First-principles data

| formula | space group | system | method | remark | surface formation energy [J/m^2] |
|---|---|---|---|---|---|
| TiRu4BeSi2 | I41/amd | (103) surface | r2SCAN | - | 2.65 |
| RhVO4 | Cmcm | (021) surface | r2SCAN+U | - | 1.42 |
| In₄SbTe₃(100) slab | I4/mmm, no. 139 | 9.2 Å thick film | SOGGA | doubtful: it includes the strain energy of another functional's geometry | 0.35 |
| tetragonal Cr₂B(001) slab | - | spin-restricted | r2SCAN | - | 3.85 |
| BaNbVO₆(110) slab | Pmc2₁, no. 26 | - | r2SCAN+rVV10 | - | 0.71 |
| LaAlO3 | Imma | (211) surface | r2SCAN | - | 1.64 |
| Zn₃FeSe₄(010) slab | Pmm2, no. 25 | - | r2SCAN | - | 0.42 |
| Co5Ni | P-62m | (10-10) surface, 3.7 Å film | r2SCAN+rVV10 | - | 2.93 |
| VCr₂C(021) slab | Cmcm, no. 63 | spin-restricted | r2SCAN | - | 3.20 |
| antifluorite Rb₂O(211) slab | - | - | r2SCAN | - | 0.30 |
| MgLaRhGe₂(100) slab | I4̄m2, no. 119 | 10.4 Å thick film | PET-OMat-S (machine-learned potential) | - | 1.13 |
| Sc3ZnAl7Ge | P-1 | (021) surface | r2SCAN | - | 1.25 |